Calculated properties

[r2SCAN+U] BaSrFeO4 (Cmcm): V_zz(Ba) = 1.50 ×10²¹ V/m², asymmetry parameter of the electric field gradient at Ba = 0.82, magnitude of e²qQ/h at the Ba site = 8.55 MHz, highest Ba NQR frequency = 4.73 MHz, V_zz(Sr) = -0.82 ×10²¹ V/m², asymmetry parameter of the electric field gradient at Sr = 0.95
[r2SCAN] Sc6Co5 (Immm) (remark: metallic, and in good metals electrons carry most of the heat): K/G = 1.76, longitudinal acoustic velocity = 5.48 km s⁻¹, transverse elastic wave velocity v_t = 3.12 km s⁻¹, mean sound velocity v_m = 3.46 km s⁻¹, Debye temperature = 404 K, κ_L,min = 1.0 W/(m K)
[r2SCAN] L21 Rh2FeSn: mean atomic volume = 15 A^3/atom
[vdW-DF-cx] Cu2SnCl6 (R-3): C33 = 27.33 GPa, C44 = 8.11 GPa, VRH Poisson's ratio = 0.275
[r2SCAN] SrCu(SeO3)2 (C2/c): magnetization M = 0.0 μ_B/atom
[r2SCAN+U] Cr2GeO5 (P21/c): computed minimum direct band gap = 2.76 eV
[r2SCAN+rVV10] amorphous Ag24Se76 (remark: a learned potential made the glass): harmonic vibrational heat capacity per unit mass at 500 K = 0.287 J/(g K), harmonic vibrational heat capacity per unit mass at 600 K = 0.288 J/(g K)
[r2SCAN] Pt2Mo-type VNi2: CIELAB lightness L* = 84, a* value = -2, CIELAB b* (+ yellow, − blue) = -3, C* (CIELAB color) = 4
[r2SCAN] SrMg2SnGe (I4mm): mean atomic volume = 26 A^3/atom
[HSE06 with spin–orbit coupling] calcium carbonate-IIIb (P-1), electrons: maximum PF/τ at 300 K = 10 ×10¹⁰ W/(m K² s), maximum PF/τ at 600 K = 16 ×10¹⁰ W/(m K² s), maximum PF/τ at 900 K = 18 ×10¹⁰ W/(m K² s)
[r2SCAN with spin–orbit coupling] barium aluminate (Ama2), holes: maximum PF/τ at 600 K = 21 ×10¹⁰ W/(m K² s), maximum PF/τ at 900 K = 26 ×10¹⁰ W/(m K² s)
[RPA+ on r2SCAN's orbitals] monoclinic zirconium dioxide, interstitial cobalt diffusion, q=+2, unpaired electrons: 1 (remark: If the spin changes on the way, to 3 unpaired electrons, the barrier in r2SCAN could be as low as 2.90 eV; If the spin changes on the way, to 3 unpaired electrons, the barrier in HSE06 could be as low as 2.59 eV; this method missed its lab check): energy barrier to migration along [1 0 1] = 3.52 eV
[r2SCAN] La6Zn5Sb (Cmmm): E_f = -0.5 eV per atom
[r2SCAN+rVV10] (100) ethylenediammonium tetrachlorocadmate surface (P21/c), terminated by a half-occupied layer of Cd over Cl: vertical relaxation of surface cadmium (negative towards the centre of the slab) = -0.24 Å
[r2SCAN] ordered SnS0.25Se0.25Te0.5 (R-3m), at 1.5 GPa: min. optical phonon freq. at Γ (imag. as negative) = -49.24 cm^-1
[r2SCAN with HSE06 band edges] NaTa3O8 (Ibam), vacant sodium site: number of singly occupied orbitals in the +2 charge state = 1, number of singly occupied orbitals in the +1 charge state = 0.00, number of singly occupied orbitals in the -1 charge state = 0.00